Compound; Space group; Method; Volume of the conventional unit cell [Å³]; Number of formula units Z; Volume per atom [Å³]
Hf₄Ge₃Sn; #35; DFT-r2SCAN; 315.3; 2; 19.70